Calculated properties

| Crystal | Space group | Theory | Remark | Result |
|---|---|---|---|---|
| AuPdPtSc | I4̄m2, #119 | r2SCAN meta-GGA | - | E above hull 41 meV atom⁻¹; cohesive energy (E_coh) 5.19 eV/atom; Fermi-level density of states 0.30 per eV per atom; bare linear specific-heat coefficient γb 2.84 mJ/(mol K²); density 13.66 g cm⁻³; formation energy per atom including spin-orbit coupling -0.877 eV/atom |
| C14 Os₂Tm | - | r2SCAN meta-GGA | 4f levels left out | E above hull 0.0 meV atom⁻¹; Fermi-level density of states 0.99 per eV per atom; bare linear specific-heat coefficient γb 7.02 mJ/(mol K²); density 17.45 g cm⁻³; formation energy per atom including spin-orbit coupling -0.474 eV/atom |
| IrSn | P6/mmm, #191 | r2SCAN meta-GGA | - | E above hull 78 meV atom⁻¹; cohesive energy (E_coh) 5.37 eV/atom; Fermi-level density of states 0.26 per eV per atom; bare linear specific-heat coefficient γb 1.24 mJ/(mol K²); density 13.04 g cm⁻³; formation energy per atom including spin-orbit coupling -0.138 eV/atom |
| NiPtSc₂ | Amm2, #38 | r2SCAN meta-GGA | - | E above hull 41 meV atom⁻¹; cohesive energy (E_coh) 5.46 eV/atom; Fermi-level density of states 0.74 per eV per atom; bare linear specific-heat coefficient γb 6.96 mJ/(mol K²); density 8.09 g cm⁻³; formation energy per atom including spin-orbit coupling -0.857 eV/atom |
| Sr2Ca2Zn3 | R-3m | r2SCAN meta-GGA | - | E above hull 68 meV atom⁻¹; cohesive energy (E_coh) 1.88 eV/atom; Fermi-level density of states 0.58 per eV per atom; bare linear specific-heat coefficient γb 9.52 mJ/(mol K²); density 3.50 g cm⁻³ |
| Cu₂GaSc₃ | P4/mmm, #123 | r2SCAN meta-GGA | - | E above hull 13 meV atom⁻¹; cohesive energy (E_coh) 4.19 eV/atom; Fermi-level density of states 0.62 per eV per atom; bare linear specific-heat coefficient γb 8.82 mJ/(mol K²); density 5.23 g cm⁻³ |
| HfMnGa | Amm2 | r2SCAN meta-GGA | - | E above hull 17 meV atom⁻¹; cohesive energy (E_coh) 4.53 eV/atom; Fermi-level density of states 0.59 per eV per atom; bare linear specific-heat coefficient γb 4.17 mJ/(mol K²); density 10.33 g cm⁻³; formation energy per atom including spin-orbit coupling -0.392 eV/atom |
| Be₃LuNi₂ | P6/mmm, #191 | r2SCAN meta-GGA | - | E above hull 6 meV atom⁻¹; cohesive energy (E_coh) 4.55 eV/atom; Fermi-level density of states 0.45 per eV per atom; bare linear specific-heat coefficient γb 6.36 mJ/(mol K²); density 7.55 g cm⁻³ |
| LaMn₄P₁₂ | Im3̄, #204 | r2SCAN meta-GGA | - | E above hull 63 meV atom⁻¹; cohesive energy (E_coh) 3.88 eV/atom; Fermi-level density of states 0.28 per eV per atom; bare linear specific-heat coefficient γb 11.2 mJ/(mol K²); density 4.78 g cm⁻³ |
| RhSb₅Zr₁₀ | I422, #97 | r2SCAN meta-GGA | - | E above hull 11 meV atom⁻¹; cohesive energy (E_coh) 5.47 eV/atom; Fermi-level density of states 0.65 per eV per atom; bare linear specific-heat coefficient γb 24.6 mJ/(mol K²); density 7.76 g cm⁻³; formation energy per atom including spin-orbit coupling -0.781 eV/atom |
| NiPd₂Pt | P4mm, #99 | r2SCAN meta-GGA | - | E above hull 0.0 meV atom⁻¹; cohesive energy (E_coh) 4.71 eV/atom; Fermi-level density of states 0.71 per eV per atom; bare linear specific-heat coefficient γb 6.68 mJ/(mol K²); density 13.8 g cm⁻³; formation energy per atom including spin-orbit coupling -0.069 eV/atom |
| Ni5SiBi | P4/mmm | r2SCAN meta-GGA | - | E above hull 178 meV atom⁻¹; cohesive energy (E_coh) 4.39 eV/atom; Fermi-level density of states 0.49 per eV per atom; bare linear specific-heat coefficient γb 8.12 mJ/(mol K²); density 9.74 g cm⁻³; formation energy per atom including spin-orbit coupling -0.044 eV/atom |